Computed values

r²SCAN+rVV10 shifted to the HSE06 gap gives InRuI6 (space group C2, monoclinic) a long-wavelength refractive index of 2.65, an optical permittivity ε_opt of 7.04, a 589 nm refractive index of 2.50, a long-wavelength Δn of 0.323, a refractive-index anisotropy at 589 nm of 0.446 and a direct absorption edge (α = 1 μm⁻¹) of 1.39 eV.

r²SCAN+rVV10 shifted to the HSE06 gap predicts that ordered AgI0.75Br0.25 (space group I-42m, tetragonal) has a long-wavelength refractive index of 2.11, an optical permittivity ε_opt of 4.46, a 589 nm refractive index of 2.23, a long-wavelength Δn of 0.001, a refractive-index anisotropy at 589 nm of 0.002 and a direct absorption edge (α = 1 μm⁻¹) of 2.46 eV.

r²SCAN+U shifted to the HSE06 gap predicts that MgVSi2O6 (space group C2/c, monoclinic) has a long-wavelength refractive index of 1.70, an optical permittivity ε_opt of 2.88, a 589 nm refractive index of 1.71, a long-wavelength Δn of 0.033, a refractive-index anisotropy at 589 nm of 0.035 and a reciprocal dispersive power of 57.

r²SCAN shifted to the HSE06 gap gives Ag2SnF7 (space group C2/c, monoclinic) a long-wavelength refractive index of 2.71, an optical permittivity ε_opt of 7.35, a long-wavelength Δn of 2.331, a refractive-index anisotropy at 589 nm of 1.051, a direct absorption edge (α = 1 μm⁻¹) of 0.84 eV and a computed E_onset − Eg of 0.09 eV.

r²SCAN shifted to the HSE06 gap gives BiZrO4 (space group P-1, triclinic) a long-wavelength refractive index of 2.30, an optical permittivity ε_opt of 5.27, a 589 nm refractive index of 2.43, a long-wavelength Δn of 0.090, a refractive-index anisotropy at 589 nm of 0.119 and a direct absorption edge (α = 1 μm⁻¹) of 2.59 eV.

r²SCAN+U shifted to the HSE06 gap predicts that AgCoIrF6 (space group P-31c, trigonal) has a long-wavelength refractive index of 1.65, an optical permittivity ε_opt of 2.71, a 589 nm refractive index of 1.67, a long-wavelength Δn of 0.041, a refractive-index anisotropy at 589 nm of 0.043 and a reciprocal dispersive power of 37.

r²SCAN shifted to the HSE06 gap gives NaFeAlH6 (space group P312) a long-wavelength refractive index of 1.89, an optical permittivity ε_opt of 3.58, a 589 nm refractive index of 1.94, a long-wavelength Δn of 0.199, a refractive-index anisotropy at 589 nm of 0.228 and a reciprocal dispersive power of 25.

r²SCAN shifted to the HSE06 gap predicts that CuAlSiSe4 (space group I-4) has a long-wavelength refractive index of 2.51, an optical permittivity ε_opt of 6.30, a 589 nm refractive index of 2.67, a long-wavelength Δn of 0.010, a refractive-index anisotropy at 589 nm of 0.001 and a reciprocal dispersive power of 12.

r²SCAN+rVV10 shifted to the HSE06 gap gives C5H4CuN2O4 (space group P21/c) a long-wavelength refractive index of 1.68, an optical permittivity ε_opt of 2.83, a 589 nm refractive index of 1.71, a long-wavelength Δn of 0.247, a refractive-index anisotropy at 589 nm of 0.274 and a reciprocal dispersive power of 34.

r²SCAN+rVV10 shifted to the HSE06 gap gives RbSnBr2Cl (space group I4/mcm, tetragonal) a long-wavelength refractive index of 2.23, an optical permittivity ε_opt of 4.98, a 589 nm refractive index of 2.49, a long-wavelength Δn of 0.080, a refractive-index anisotropy at 589 nm of 0.136 and a direct absorption edge (α = 1 μm⁻¹) of 1.46 eV.

r²SCAN+U shifted to the HSE06 gap predicts that Fe3O2(PO4)2 (space group P2_1/c, monoclinic) has a long-wavelength refractive index of 2.16, an optical permittivity ε_opt of 4.65, a 589 nm refractive index of 2.79, a long-wavelength Δn of 0.243, a refractive-index anisotropy at 589 nm of 0.804 and a direct absorption edge (α = 1 μm⁻¹) of 2.11 eV.

r²SCAN+rVV10 shifted to the HSE06 gap predicts that K3NaZr2Te6 (space group C2/m, monoclinic) has a long-wavelength refractive index of 2.80, an optical permittivity ε_opt of 7.85, a 589 nm refractive index of 3.56, a long-wavelength Δn of 0.320, a refractive-index anisotropy at 589 nm of 0.270 and a direct absorption edge (α = 1 μm⁻¹) of 1.85 eV.

r²SCAN+rVV10 shifted to the HSE06 gap predicts that Rb2CaCdBr6 (space group P2_1/c, monoclinic) has a long-wavelength refractive index of 1.79, an optical permittivity ε_opt of 3.21, a 589 nm refractive index of 1.83, a long-wavelength Δn of 0.003, a refractive-index anisotropy at 589 nm of 0.003 and a reciprocal dispersive power of 30.

r²SCAN+rVV10 shifted to the HSE06 gap gives InCmBr6 (space group C2, monoclinic) a long-wavelength refractive index of 1.96, an optical permittivity ε_opt of 3.83, a 589 nm refractive index of 2.02, a long-wavelength Δn of 0.033, a refractive-index anisotropy at 589 nm of 0.041 and a reciprocal dispersive power of 21.

r²SCAN shifted to the HSE06 gap gives AgBiSF2 (space group Cmcm, orthorhombic) a long-wavelength refractive index of 2.22, an optical permittivity ε_opt of 4.92, a 589 nm refractive index of 2.32, a long-wavelength Δn of 0.188, a refractive-index anisotropy at 589 nm of 0.238 and a reciprocal dispersive power of 15.

r²SCAN+rVV10 shifted to the HSE06 gap predicts that LaYH2Cl4 (space group P-6m2, hexagonal) has a long-wavelength refractive index of 1.93, an optical permittivity ε_opt of 3.71, a 589 nm refractive index of 1.97, a long-wavelength Δn of 0.123, a refractive-index anisotropy at 589 nm of 0.137 and a reciprocal dispersive power of 32.

r²SCAN shifted to the HSE06 gap predicts that CuMgF6 (space group R-3, rhombohedral) has a long-wavelength refractive index of 2.06, an optical permittivity ε_opt of 4.24, a 589 nm refractive index of 2.84, a long-wavelength Δn of 0.480, a refractive-index anisotropy at 589 nm of 1.712 and a direct absorption edge (α = 1 μm⁻¹) of 1.95 eV.

r²SCAN shifted to the HSE06 gap gives Li2MnRhO6 (space group C2, monoclinic) a long-wavelength refractive index of 2.97, an optical permittivity ε_opt of 8.81, a 589 nm refractive index of 2.95, a long-wavelength Δn of 0.621, a refractive-index anisotropy at 589 nm of 1.077 and a direct absorption edge (α = 1 μm⁻¹) of 1.59 eV.

r²SCAN shifted to the HSE06 gap gives Cu2ZrTeSeS (space group C2/m, monoclinic) a long-wavelength refractive index of 3.43, an optical permittivity ε_opt of 11.8, a 589 nm refractive index of 3.64, a long-wavelength Δn of 0.536, a refractive-index anisotropy at 589 nm of 0.919 and a direct absorption edge (α = 1 μm⁻¹) of 0.86 eV.

r²SCAN+rVV10 shifted to the HSE06 gap predicts that Rb2CuBrCl3 (space group Aea2) has a long-wavelength refractive index of 1.83, an optical permittivity ε_opt of 3.35, a 589 nm refractive index of 1.97, a long-wavelength Δn of 0.049, a refractive-index anisotropy at 589 nm of 0.153 and a direct absorption edge (α = 1 μm⁻¹) of 2.80 eV.

r²SCAN+U shifted to the HSE06 gap gives Li4Co3MnO8 (space group P-1, triclinic) a long-wavelength refractive index of 2.17, an optical permittivity ε_opt of 4.72, a 589 nm refractive index of 2.25, a long-wavelength Δn of 0.209, a refractive-index anisotropy at 589 nm of 0.237 and a reciprocal dispersive power of 19.

r²SCAN+U shifted to the HSE06 gap gives MoSb4O12 (space group I4/mmm) a long-wavelength refractive index of 2.10, an optical permittivity ε_opt of 4.41, a 589 nm refractive index of 2.19, a long-wavelength Δn of 0.070, a refractive-index anisotropy at 589 nm of 0.076 and a direct absorption edge (α = 1 μm⁻¹) of 2.90 eV.

r²SCAN+rVV10 shifted to the HSE06 gap predicts that Cs3PuBr7 (space group Cm, monoclinic) has a long-wavelength refractive index of 1.81, an optical permittivity ε_opt of 3.29, a 589 nm refractive index of 1.98, a long-wavelength Δn of 0.051, a refractive-index anisotropy at 589 nm of 0.179 and a direct absorption edge (α = 1 μm⁻¹) of 1.81 eV.

r²SCAN shifted to the HSE06 gap predicts that CsRb2ZnH5 (space group I4/mcm, tetragonal) has a long-wavelength refractive index of 1.71, an optical permittivity ε_opt of 2.92, a 589 nm refractive index of 1.75, a long-wavelength Δn of 0.023, a refractive-index anisotropy at 589 nm of 0.025 and a reciprocal dispersive power of 23.